| Formula | Space group | Case | Theory | Extinction ratio of the wire grid at 428 nm [dB] | Pass-axis transmittance of the wire grid at 428 nm [%] |
|---|---|---|---|---|---|
| Ba₂Cu₃GdO₆ | P4/mmm, tetragonal | gap: own, wavelength: 428, period: 117, width: 35, height: 176 | Meep, on r2SCAN+U | 3.8 | 86 |